Within r2SCAN+U, NiNa2O2 [Cmc21, No. 36] (remark: signs depend on the cell's orientation) is found to have a piezoelectric charge constant (d15) of -23.4 pC/N, a piezoelectric charge constant (d24) of -1.6 pC/N, a piezoelectric charge constant (d31) of -0.2 pC/N, a piezoelectric charge constant (d32) of 6.8 pC/N and a piezoelectric charge constant (d33) of -5.8 pC/N.
ordered ZnTe0.5Se0.5 [P-4m2, No. 115] was studied in r2SCAN+rVV10, where its energy above the convex hull equals 25 meV per atom, its cohesive energy per atom equals 2.80 eV atom⁻¹, its density equals 5.56 g cm⁻³ and its formation energy E_f calculated with spin–orbit coupling (SOC) equals -0.651 eV atom⁻¹.
LiPd2In [Fm-3m] was studied in PET-OMAD-S (machine-learned potential), where its lowest zone-centre optic mode frequency (negative when imaginary) equals 125.2 1/cm.
LaSc2Zn [P4/mmm] was studied in AM05, where its lowest zone-centre optic mode frequency (negative when imaginary) equals 89.47 1/cm.
Ruddlesden–Popper Ti2Sr3O7 [I4/mmm, No. 139] was studied in DD-RSH-CAM, where its bandgap calculated with the DD-RSH-CAM functional equals 4.64 eV. As measured, it has a band gap of 3.2 eV (layered perovskite).
Cu2K2Br7 [C2/m, No. 12] was studied in r2SCAN+rVV10, where its distance between the nearest copper and bromine atoms equals 2.41 angstrom and its distance between the nearest potassium and bromine atoms equals 3.38 angstrom.
Bi2AsS2 [C2/m, No. 12] was studied in r2SCAN+rVV10, where its net magnetization equals 0.0 μ_B/atom.
Within DFT-r2SCAN, RuNi5V2 [Pbam, No. 55] is found to have a ⟨V_Bader⟩(V) of 9.1 Å^3, a ⟨V_Bader⟩(Ni) of 11.4 Å^3 and a ⟨V_Bader⟩(Ru) of 15.1 Å^3.
In8Co [P-62m, No. 189] (-1.5% isotropic strain within the (0001) plane) was studied in DFT-r2SCAN, where its out-of-plane strain normal to (0001) equals 1.681 %.
La4AsS3 [I4/mmm] was studied in r2SCAN+rVV10, where its elastic stiffness C11 equals 201 GPa, its elastic stiffness C12 equals 23.8 GPa, its elastic stiffness C13 equals 24.2 GPa, its elastic stiffness C33 equals 203 GPa, its elastic stiffness C44 equals 27.7 GPa and its elastic stiffness C66 equals 27.8 GPa.
Within r2SCAN with HSE06 band edges, Cr_Zn in WZnO4 [P2/c, No. 13] (under the most favorable growth conditions for the defect) (remark: further charges may be stable) is found to have a formation energy with the Fermi level at midgap of -0.91 eV.
Within r2SCAN+DMFT at 600 K with a fixed double counting, Hf2FeRh2Sn2 [P-4m2] (double counting: fixed, bands: r2scan, kelvin: 600) is found to have a magnetic-ion contribution to the states at the poorer edge of the DMFT gap (0 if there is no gap or a wide band sets it) of 0.00 %.
Cu3AsSe4 [I-42m] was studied in DFT-r2SCAN, where its square root of the per-axis mean-square displacement (MSD) of Cu at 0 K equals 0.052 angstrom, its square root of the per-axis mean-square displacement (MSD) of As at 0 K equals 0.042 angstrom and its square root of the per-axis mean-square displacement (MSD) of Se at 0 K equals 0.044 angstrom.
Within DFT-r2SCAN, Ta2O5 [Pmmn, No. 59] is found to have a % change in a per 1% change in cell volume of 0.33, a per cent change in b-axis length for a unit-cell volume change of 1 per cent of 0.27 and a relative change in cell parameter c (%) for a relative volume change of 1% of 0.40.
Sn2SrSe3 [P-3m1, No. 164] was studied in r2SCAN+rVV10, where its CBM effective mass equals 0.23 mₑ.
Within r2SCAN shifted to the HSE06 gap, RuLaO4F [C2/m, No. 12] is found to have a calculated absorption onset relative to the band gap of 0.19 eV, an energy at which direct absorption first reaches 10 per micrometre of 2.77 eV, an α_dir(589 nm) of 0.00 per μm and an ideal PCE at 0.5 μm absorber thickness (direct transitions only) of 9.2 %.